Calculated properties

LuTaN2 (P63/mmc) | r²SCAN | cell volume (8 atoms): 93.03 Å³
BaSrSi4 (C2221) | LDA | conventional cell volume: 554.8 Å³ | number of formula units Z: 4 | volume per atom: 23.12 Å³
AgAuSn6Bi2 (C2) | r²SCAN+rVV10 | unit cell volume: 525.6 Å³ | number of formula units Z: 2 | volume per atom: 26.28 Å³
MgHg2SSe2 (P1) | PBEsol | volume of the unit cell: 160.0 Å³ | number of atoms in the cell: 6 | volume per atom: 26.66 Å³
ThNiSiH (P3m1) | r²SCAN | unit cell volume (4 atoms): 60.24 Å³
HfNb5B4 (P4/m) | PBEsol | unit cell volume: 126.5 Å³ | number of atoms in the cell: 10
LiAgAt2 (P3m1) | r²SCAN+rVV10 | volume of the conventional unit cell (Z = 1): 145.8 Å³
MoZnGa2 (I4/mmm) | r²SCAN | volume of the conventional unit cell (8 atoms): 116.6 Å³
Sn2SiGeO8 (Imm2) | SevenNet-0+D3(BJ) (machine-learned potential) | volume of the unit cell: 253.2 Å³ | number of atoms in the cell: 24
ScPd (Cmcm) | PBEsol | volume of the unit cell: 144.9 Å³ | number of atoms in the cell: 8
MgNi2Pt9Zn4 (Pmmm) | r²SCAN | unit cell volume: 227.2 Å³ | number of atoms in the cell: 16
Sn3GeSi2N8 (Pm) | PBEsol | cell volume V (14 atoms): 192.4 Å³
PtPd5Ag4 (P4/mmm) | MACE-MPA-0 (machine-learned potential) | unit cell volume (10 atoms): 164.0 Å³ | volume per atom: 16.40 Å³
SrMg2MoN4 (I-42m) | r²SCAN | unit cell volume (16 atoms): 221.1 Å³ | volume per atom: 13.82 Å³
SiC (Cmmm) | LDA | unit cell volume (8 atoms): 113.5 Å³
Ca3Ru (Cmmm) | r²SCAN | unit cell volume: 1170 Å³ | number of formula units Z: 8 | volume per atom: 36.55 Å³
CaCdSn3O8 (Cm) | MACE-MPA-0+D3(BJ) (machine-learned potential) | conventional cell volume: 361.6 Å³ | number of formula units Z: 2
InTe (R-3m) | LDA | conventional cell volume (hexagonal axes, Z = 6): 410.8 Å³ | volume per atom: 34.23 Å³
Ni2FeAl (Fm-3m) | r²SCAN | unit cell volume: 185.6 Å³ | number of formula units Z: 4
SnSi2 (P3m1) | GFN1-xTB (tight binding) | cell volume (12 atoms): 301.2 Å³
Pb2Ta2O7 (R-3m) | r²SCAN | unit cell volume (hexagonal axes, Z = 9): 1348 Å³
LaZnAl (C2/m) | MACE-MPA-0 (machine-learned potential) | cell volume V (Z = 4): 284.0 Å³ | volume per atom: 23.66 Å³
Li3Ge (Fm-3m) | LDA | cell volume: 221.2 Å³ | number of formula units Z: 4 | volume per atom: 13.83 Å³
Mg2InSn2 (P4/mbm) | r²SCAN | conventional cell volume (10 atoms): 250.9 Å³
FeAs2 (Pnnm) | r²SCAN | cell volume (Z = 2): 89.98 Å³
Mo6SnPb (Pm-3) | PBEsol | unit cell volume: 131.8 Å³ | number of atoms in the cell: 8
NiCrO3 (R3c) | r²SCAN+rVV10 | unit-cell volume (hexagonal axes): 276.6 Å³ | number of atoms in the cell: 30
MgCd2HgTe4 (R3m) | PET-OMat-S (machine-learned potential) | unit cell volume (hexagonal axes, 24 atoms): 864.8 Å³
Rb2LiIrCl6 (P-3m1) | r²SCAN+rVV10 | volume of the conventional unit cell (Z = 1): 244.7 Å³ | volume per atom: 24.47 Å³
Ca3HgGe (P4/nmm) | r²SCAN | volume of the conventional unit cell (10 atoms): 290.6 Å³ | volume per atom: 29.06 Å³
MoF5 (C2/m) | r²SCAN+U+rVV10 | unit-cell volume: 640.3 Å³ | number of atoms in the cell: 48
V6Mo3ZnW2 (Immm) | r²SCAN+SOC | unit cell volume (24 atoms): 341.7 Å³